TaMo4 (R-3m)
functional: HISS
unit cell volume (hexagonal axes, Z = 3): 236.4 Å³